Computed values

Within PET-OMAD-S+D3(BJ) (machine-learned potential), Cs₂TlAlCl₆ (space group Fm3̄m) is found to have a volume of the conventional unit cell (40 atoms) of 1156 Å³.

Ba6SiGeO2 (space group P4/mmm) was studied in DFT-HSE06, where its cell volume equals 308.7 Å³, its number of formula units Z equals 1 and its volume per atom equals 30.87 Å³.

Within DFT-PBEsol, Mg₃SeTe₂ (space group Immm) is found to have a cell volume V of 286.8 Å³ and a number of atoms in the cell of 12.

Within DFT-r2SCAN, YIrB (space group P2₁/c) is found to have a unit-cell volume of 596.5 Å³ and a number of atoms in the cell of 36.

Within DFT-HSE06, TiNiPd₂ (space group P4/mmm) is found to have a unit-cell volume of 54.43 Å³ and a number of formula units Z of 1.

YPdPt₂ (space group P4/mmm) was studied in DFT-r2SCAN, where its unit-cell volume equals 68.76 Å³ and its number of formula units Z equals 1.

Within DFT-r2SCAN, LaSc₂N₃ (space group C2/m) is found to have a volume of the conventional unit cell (144 atoms) of 1940 Å³.

Cr₂VMoO₈ (space group P1) was studied in r2SCAN+U, where its cell volume equals 142.2 Å³ and its number of formula units Z equals 1.

Within DFT-PBE, rock-salt lanthanum arsenide is found to have a cell volume of 237.4 Å³ and a number of atoms in the cell of 8.

Within rev-vdW-DF2, InBNSb (space group P3m1) is found to have a unit cell volume of 134.6 Å³ and a number of formula units Z of 2.

PbZn₁₅O₁₆ (space group Cm) was studied in B3LYP, where its unit cell volume (Z = 2) equals 814.7 Å³ and its volume per atom equals 12.73 Å³.

Within PET-OMat-S (machine-learned potential), SnGe₂ (space group Cmcm) is found to have a unit cell volume of 670.4 Å³ and a number of formula units Z of 8.